Calculated properties

## I8Li6Pd (Fm-3m, no. 225)
r2SCAN results
unit cell volume: 1715 Å³
number of formula units Z: 4

## AlC2Ti5 (P-6m2, no. 187)
PBEsol results
unit cell volume: 109.6 Å³
number of atoms in the cell: 8

## C2N3Ti5 (R-3m, no. 166)
PBEsol results
unit cell volume (hexagonal axes): 285.9 Å³
number of formula units Z: 3

## K2LiLuCl6 (R-3m)
MACE-MPA-0 (machine-learned potential) results
unit cell volume (hexagonal axes, 60 atoms): 1671 Å³

## CoFe3Sc2O8 (Imm2)
r²SCAN+U results
unit cell volume: 319.5 Å³
number of atoms in the cell: 28

## S3Sb4 (R-3m, no. 166)
r²SCAN+rVV10 results
unit cell volume (hexagonal axes): 1111 Å³
number of formula units Z: 6
volume per atom: 26.45 Å³

## AgLiIn2Se4 (I-4)
PBEsol results
unit cell volume: 424.6 Å³
number of formula units Z: 2

## O4Pd3Sr (Pm-3n, no. 223)
r²SCAN+rVV10 results
unit cell volume (Z = 2): 197.6 Å³

## Na2Al2SnS6 (C2/m)
r2SCAN results
unit cell volume: 449.0 Å³
number of formula units Z: 2
volume per atom: 20.41 Å³

## Al5BiMg3Te9 (P1, no. 1)
r²SCAN+rVV10 results
unit cell volume: 581.6 Å³
number of formula units Z: 1

## SeTe2Zn3 (C2/c, no. 15)
MACE-MPA-0 (machine-learned potential) results
unit cell volume (24 atoms): 553.8 Å³

## Ag5Ni2RuTi2 (P4/mmm, no. 123)
r2SCAN results
unit cell volume (10 atoms): 154.2 Å³

## tetragonal BiOI (P4/nmm)
PBE+D3 results
unit cell volume (6 atoms): 149.8 Å³

## MoS2Se2W (P-6m2, no. 187)
PBE+D3(BJ) results
unit cell volume (6 atoms): 111.2 Å³

## Cs2Cu3ScF12 (C2/m)
r2SCAN results
unit cell volume: 562.0 Å³
number of formula units Z: 2
volume per atom: 15.61 Å³

## TaWMoAs3 (R3)
r2SCAN results
unit cell volume (hexagonal axes, 18 atoms): 298.0 Å³
volume per atom: 16.55 Å³